Calculated properties

With r2SCAN+rVV10, we obtain for a-Si0.341C0.659:H (9 at.% H, mass density 2.423 g cm⁻³) (remark: a learned potential made the glass; this method failed its lab check; its conductivities tend to be low) an AF thermal conductivity at 100 K of 0.416 W/mK, an AF thermal conductivity at 150 K of 0.645 W/mK, an AF thermal conductivity at 200 K of 0.811 W/mK, an AF thermal conductivity at 250 K of 0.927 W/mK, an AF thermal conductivity at 400 K of 1.11 W/mK and an AF thermal conductivity at 500 K of 1.17 W/mK.
Calculations on Cs2K2MgIn2As4 in Pccm, #49 with G₀W₀@r2SCAN yield a theoretical Eg (G0W0) of 1.79 eV.
Calculations on Pt2Ag13 in P-1 with DFT (r2SCAN) yield an electronic DOS at the Fermi energy of 0.25 per eV per atom.
Calculations on KAuNpS3 in Cmcm with r2SCAN+rVV10 yield a VBM-referenced center of mass of the occupied Np 5f partial DOS of -0.74 eV, a number of 3p electrons per sulfur atom in filled states of 4.6 and a VBM-referenced center of mass of the occupied S 3p partial DOS of -2.60 eV.
With hybrid DFT (HSE06), we obtain for CaFeIrP2 in I-4m2, #119 a theoretical bandgap of 0.00 eV.
Calculations on Ti in Fd-3m, #227 with DFT (r2SCAN) yield an electronic DOS in a window of about ±0.2 eV centered on the Fermi energy of 0.852 states/eV per atom, a spin polarization near the Fermi level of -40.55 %, a VRH shear modulus G of 37.18 GPa, a VRH-averaged elastic modulus E of 99.20 GPa, an elastic modulus C11 of 150.5 GPa and an elastic modulus C12 of 74.07 GPa. Experimentally, Ti (P63/mmc) has a Young's modulus of 115.7 GPa (293 K). Experimentally, Ti (alpha, hcp, P63/mmc) has a shear modulus of 44 GPa (commercially pure).
With DSH, we obtain for HfSi5C6 in R3, #146 a theoretical smallest direct gap of 3.184 eV.
Calculations on TiAu4 in I4/m, #87 with optPBE-vdW yield a cell volume per atom of 17.6 Å^3/atom.
Calculations on Pnma Cr3C(011) on Pna21 MgSiN2(010), fit 3 with r2SCAN+rVV10 (remark: this method failed a lab check: work of separation) yield an ideal work of separation of 3.08 J/m2.
With HSE06+SOC, we obtain for CB electrons in Cs2LiVO4 in Cmc2_1, #36 (remark: The electrons are so heavy that they may hop rather than move in bands, which the calculation assumes) a (PF/τ)_max (300 K) of 7.5 ×10¹⁰ W/(m K² s), a (PF/τ)_max (600 K) of 7.9 ×10¹⁰ W/(m K² s) and a (PF/τ)_max (900 K) of 6.8 ×10¹⁰ W/(m K² s).
Calculations on SrLuCo4Ge4 in Cmmm with DFT (PBEsol) yield a bulk modulus K of 122 GPa.
Calculations on a lithium-for-zinc substitution (Li_Zn) in AgZnPO4 in P2_1/c, #14 (at the allowed chemical potentials that minimize its formation energy) with r2SCAN with HSE06 band edges (remark: further charges may be stable) yield a defect formation energy at mid-gap of 0.46 eV.
Calculations on Na2MnThSe4 in P2/m, #10 with r2SCAN+rVV10 yield an E_above_hull of 41 meV per atom, an E_coh of 4.37 eV atom⁻¹, a density of 5.41 g/cm3 and a heat of formation with spin-orbit effects included of -1.511 eV atom⁻¹.
With r2SCAN+rVV10 with HSE06 band edges, we obtain for CuAu3(111) on SiO2(101) [P4_12_12] (remark: this method failed a lab check: a barrier's change between two metals on one substrate) a φBn of 3.67 eV and a φBp of 3.89 eV.
Calculations on Zr3CoB7 in Cmcm, #63 with DFT (r2SCAN) yield a real part ε1 of the complex permittivity for 633 nm light of 4.7 and an Im(ε) at 633 nm of 19.
With DFT (r2SCAN), we obtain for Mg2Cu2Al in Immm a main component Vzz of the EFG tensor at Mg of -0.65 ×10²¹ V/m², an EFG asymmetry (Mg) of 0.23, a magnitude of CQ(Mg) of 3.11 MHz, a highest nuclear quadrupole resonance frequency of magnesium of 0.924 MHz, a main component Vzz of the EFG tensor at Cu of -4.16 ×10²¹ V/m² and an EFG asymmetry (Cu) of 0.90.